Computed values

At the HSE06 with spin–orbit coupling level, electron transport in KLiYF5 [P21/c, monoclinic] shows a Seebeck coefficient at 900 K (doping 1e+18 per cm³) of -578 μV/K, a Seebeck coefficient at 900 K (doping 1e+19 per cm³) of -381 μV/K and a Seebeck coefficient at 900 K (doping 1e+20 per cm³) of -192 μV/K.
At the DFT (r2SCAN) level, GeF3 [R-3] shows a mean electron mass of 0.89 m_e.
At the PET-OMAD-S (machine-learned potential) level, Ta3Ag [Pm-3n] shows a shear modulus (Hill average) of 56.19 GPa, a Young's modulus (Hill average) of 153.1 GPa, an elastic constant C11 of 342.4 GPa, an elastic constant C12 of 107.3 GPa, an elastic constant C44 of 32.56 GPa and a Poisson's ratio (Hill average) of 0.363.
At the DFT (r2SCAN) level, Ni3Zn2In [P4/mmm, tetragonal] shows an interband ε2 (0.5 eV) of 33, an interband ε2 (0.75 eV) of 15, an interband ε2 (1 eV) of 15, an interband ε2 (1.25 eV) of 20, an interband ε2 (1.5 eV) of 18 and an interband ε2 (2 eV) of 10.
At the HSE06@PBE level, a 2D slab of ordered In0.75Ga0.25Te (+0.75% uniaxial strain along a shortest lattice vector) shows an electron affinity of 3.84 eV.
At the DFT (r2SCAN) level, recoil-free γ-ray resonance absorption by ruthenium-99 in AgRuF5 [C2/c, monoclinic] shows an isomer shift against Ru metal (Ru) of -0.42 mm/s, a quadrupole coupling (Ru) of -1.12 mm/s, a field gradient Vzz (Ru) of -14.5 ×10²¹ V/m² and a field gradient's asymmetry (Ru) of 0.61.
At the DFT (r2SCAN) level, Rh8Ir [I4/mmm, tetragonal] shows a reflectance (450 nm) of 77 %, a reflectance (550 nm) of 83 %, a reflectance (633 nm) of 83 % and a reflectance (650 nm) of 82 %.
According to DFT (r2SCAN), BaRu2O6 [P-31m, trigonal] (at 300 K) has a lattice thermal conductivity (a) of 7.8 W/(m K), a lattice thermal conductivity (b) of 7.8 W/(m K) and a lattice thermal conductivity (c) of 3.2 W/(m K).
According to r²SCAN+D4, Sc3Bi2Br2 [R-3m] has a barrier to sliding of 1.02 meV/Å² and a barrier to sliding, at the harder gap if there are two of 1.02 meV/Å².
According to DFT (r2SCAN), ScAlTeO6 [P312] has a net moment of 0.00 μB/atom.
At the DFT (r2SCAN) level, the HfNi2Si2–3C-SiC(110) interface shows an interface energy of 2.60 J/m².
According to hybrid DFT (HSE06), Al2ZrO5 [Cmcm, orthorhombic] has a transverse speed of sound in a polycrystal of 4.258 km/s and an elastic Debye temperature of 635.0 K.